{"compound": "InBi (indium bismuthide)", "space_group": "P4/nmm, no. 129", "method": "r2SCAN+rVV10", "volume of the unit cell (Z = 2) [Å³]": 121.6, "volume per atom [Å³]": 30.40}
{"compound": "fluorite-type radium fluoride", "method": "DFT-r2SCAN", "conventional cell volume [Å³]": 261.0, "number of atoms in the cell": 12}